{"compound": "Sc8BiSbTe6", "space_group": "Fmm2, #42", "system": "-1% uniaxial strain along [010]", "method": "r²SCAN", "cell volume per atom [Å³/atom]": 26.0}
{"compound": "MnPtCuGa", "space_group": "F-43m, #216", "method": "r²SCAN", "spectral reflectance R(λ) at 450 nm [%]": 34, "spectral reflectance R(λ) at 550 nm [%]": 45, "spectral reflectance R(λ) at 633 nm [%]": 48, "spectral reflectance R(λ) at 650 nm [%]": 49}
{"compound": "Ga4Al3P3Sb4", "space_group": "R3m, #160", "method": "MACE-MPA-0 (machine-learned potential)", "Hill shear modulus [GPa]": 28.64, "Young's modulus (Voigt–Reuss–Hill average) [GPa]": 73.95, "elastic stiffness coefficient c11 [GPa]": 100.5, "elastic stiffness coefficient c12 [GPa]": 40.01, "elastic stiffness coefficient c13 [GPa]": 33.03, "elastic stiffness coefficient c33 [GPa]": 117.6}
{"compound": "YFe2Co2", "space_group": "I4/mmm, #139", "method": "r²SCAN", "ε2^inter(3 eV)": 15, "ε2^inter(5 eV)": 5.7}